## Zn5CdO6 in R32
r2SCAN meta-GGA results
volume of the conventional unit cell (hexagonal axes): 431.2 Å³
number of atoms in the cell: 36

## Sr4Ir2CdIn3 in Cm
DFT (PBEsol) results
unit-cell volume: 556.6 Å³
number of atoms in the cell: 20
volume per atom: 27.83 Å³

## CuAu-ordered In0.5Ga0.5P in P-4m2
WC results
unit cell volume (4 atoms): 92.45 Å³
volume per atom: 23.11 Å³

## Cd5S4Se in I-4
r2SCAN meta-GGA results
cell volume V: 522.2 Å³
number of formula units Z: 2

## YMoF6 in R-3
r2SCAN+U results
conventional cell volume (hexagonal axes): 428.9 Å³
number of formula units Z: 3
volume per atom: 17.87 Å³

## Cu2HgZn in Pmmm
DFT (PBEsol) results
conventional cell volume: 56.00 Å³
number of atoms in the cell: 4
volume per atom: 14.00 Å³

## PtNiSi2 in P4mm
r2SCAN meta-GGA results
volume of the conventional unit cell (Z = 1): 52.25 Å³

## FeCu2Co2Pt4 in Cm
PET-OMat-S (machine-learned potential) results
unit-cell volume: 243.2 Å³
number of atoms in the cell: 18

## Cs3KRe2N6 in C2/m
r2SCAN meta-GGA results
cell volume: 1099 Å³
number of formula units Z: 4

## BaSiOTeSe in Pna21
HSE06+D3 results
unit-cell volume: 502.6 Å³
number of atoms in the cell: 20

## lithium chromate in Cmcm
r2SCAN meta-GGA results
cell volume: 298.5 Å³
number of formula units Z: 4

## Zr3Hg in Pm-3m
r2SCAN meta-GGA results
volume of the unit cell (Z = 1): 86.92 Å³

## zirconium orthosilicate in F-43m
r2SCAN meta-GGA results
cell volume: 560.7 Å³
number of atoms in the cell: 24

## InGeSbO6 in P312
r2SCAN meta-GGA results
unit-cell volume (9 atoms): 102.0 Å³

## LaRuAs2 in R-3m
DFT (PBEsol) results
volume of the conventional unit cell (hexagonal axes, Z = 3): 235.0 Å³
volume per atom: 19.58 Å³

## ordered Fe3In0.5Ga0.5H in Fm-3m
r2SCAN meta-GGA results
unit cell volume (40 atoms): 432.8 Å³

## Li3Gd2NiSn2 in Pn-3m
r2SCAN meta-GGA results
cell volume: 298.7 Å³
number of formula units Z: 2

## titanium diboride in I41/amd
r2SCAN meta-GGA results
volume of the unit cell (12 atoms): 101.4 Å³

## RbCdIrCl6 in C2
HSE06 hybrid DFT results
unit cell volume (18 atoms): 545.5 Å³

## TaMo2O6 in P42/mnm
r2SCAN meta-GGA results
unit cell volume: 207.7 Å³
number of atoms in the cell: 18
volume per atom: 11.54 Å³

## In3TeIS in P3m1
SevenNet-l3i5 (machine-learned potential) results
cell volume V (Z = 1): 188.7 Å³

## AlPN2 in P21
r2SCAN meta-GGA results
volume of the unit cell: 104.2 Å³
number of formula units Z: 2
volume per atom: 13.02 Å³

## SrLa3Te4 in Cmmm
r2SCAN+rVV10 results
conventional cell volume (16 atoms): 550.4 Å³
volume per atom: 34.40 Å³

## Cs3NaAu4 in Pm-3m
r2SCAN-L results
unit-cell volume: 357.1 Å³
number of formula units Z: 1